First-principles data

According to HSE06, monoclinic Pd7Cu2 [C2/m] has a volume of the conventional unit cell (Z = 2) of 258.2 Å³.

According to r2SCAN, monoclinic DyReN2 [C2/m] has a cell volume (16 atoms) of 187.4 Å³.

At the rev-vdW-DF2 level, γ′-GaSe shows a unit cell volume (hexagonal axes, Z = 6) of 300.1 Å³.

At the PBEsol level, InAu2AsS4 [P1] shows a unit cell volume (Z = 1) of 190.5 Å³.

According to OFR2, tetragonal WMoPt2 [P4/mmm] has a volume of the unit cell of 60.29 Å³ and a number of formula units Z of 1.

According to vdW-DF-cx, L10 NiPt [P4/mmm] has a volume of the unit cell of 25.95 Å³, a number of atoms in the cell of 2 and a volume per atom of 12.97 Å³.

At the r2SCAN+rVV10 level, orthorhombic Fr2PtSb2 [Cmcm] shows a cell volume V of 801.0 Å³, a number of formula units Z of 4 and a volume per atom of 40.05 Å³.

According to r2SCAN, tetragonal CsBiF4 [P4/mmm] has a unit cell volume of 113.1 Å³ and a number of formula units Z of 1.

At the HSE06 level, monoclinic TlBa15W7TcO40 [Cm] shows a cell volume V (Z = 2) of 1972 Å³.

According to SevenNet-0 (machine-learned potential), monoclinic ordered Zn1.5Cd0.5OSe [C2] has a conventional cell volume (16 atoms) of 296.6 Å³.

According to PET-OMAD-S (machine-learned potential), orthorhombic InSbSe3 [Pnma] has a conventional cell volume (20 atoms) of 528.8 Å³.

According to PET-MAD-S 1.6 (machine-learned potential), CaMgS2 [R-3m] has a unit cell volume (hexagonal axes) of 243.2 Å³ and a number of atoms in the cell of 12.

At the PBE level, cubic HfO2 [Fm-3m] shows a cell volume V (Z = 4) of 131.3 Å³ and a volume per atom of 10.94 Å³.

At the r2SCAN level, B2 ScCu [Pm-3m] shows a unit cell volume of 33.89 Å³ and a number of atoms in the cell of 2.

At the SevenNet-0 (machine-learned potential) level, rhombohedral Ni2CuIn4 [R-3m] shows a unit-cell volume (hexagonal axes) of 399.3 Å³ and a number of formula units Z of 3.

According to r2SCAN+rVV10, C17H10ClN3O2 [P-1] has a unit cell volume (Z = 2) of 648.1 Å³.

At the PET-MAD-S 1.6 (machine-learned potential) level, tetragonal Pt5Zn4Ga [P4/mmm] shows a cell volume of 143.1 Å³, a number of formula units Z of 1 and a volume per atom of 14.31 Å³.

At the r2SCAN level, monoclinic CsAsCl4 [P21/c] shows a conventional cell volume of 795.4 Å³ and a number of atoms in the cell of 24.

According to PBE+D3(BJ), In3Ga3S2Se4 [Cm] has a unit-cell volume of 617.9 Å³, a number of formula units Z of 2 and a volume per atom of 25.75 Å³.

At the r2SCAN level, monoclinic Pd5Pt7 [C2/m] shows a unit cell volume of 364.3 Å³, a number of formula units Z of 2 and a volume per atom of 15.18 Å³.

According to LDA, MgBeC4 [Cmmm] has a cell volume (Z = 2) of 128.1 Å³.

According to r2SCAN, colemanite (CaB3O4(OH)3·H2O) has a cell volume (Z = 4) of 556.2 Å³.

At the PBEsol level, orthorhombic Pb2Sb2O7 [Imma] shows a unit cell volume (Z = 4) of 615.9 Å³.

According to optB88-vdW, SiCl3 [R-3] has a unit cell volume (hexagonal axes, 24 atoms) of 657.0 Å³.

According to r2SCAN, tetragonal V2Si3As [P4/nmm] has a volume of the conventional unit cell (12 atoms) of 158.0 Å³ and a volume per atom of 13.17 Å³.

At the PBEsol level, tetragonal AgCuZnGeSe4 [I-4] shows a volume of the conventional unit cell of 364.4 Å³ and a number of formula units Z of 2.

According to PBEsol, monoclinic Ag2CuAu3I8 [C2] has a volume of the unit cell of 905.3 Å³, a number of atoms in the cell of 28 and a volume per atom of 32.33 Å³.

According to r2SCAN, trigonal YPt2TlP2 [P-3m1] has a unit cell volume of 125.4 Å³ and a number of formula units Z of 1.

According to r2SCAN, rhombohedral Sr2ScBiO6 [R-3] has a conventional cell volume (hexagonal axes, Z = 3) of 415.1 Å³.

At the MACE-MPA-0 (machine-learned potential) level, orthorhombic NiRu3GeSi [Pmn21] shows a volume of the unit cell (Z = 2) of 155.9 Å³.

At the r2SCAN level, triclinic Ta3Ni7 [P-1] shows a conventional cell volume (Z = 2) of 249.0 Å³ and a volume per atom of 12.45 Å³.

At the vdW-DF2 level, hexagonal LaPtAs [P-6m2] shows a unit cell volume of 75.02 Å³, a number of formula units Z of 1 and a volume per atom of 25.01 Å³.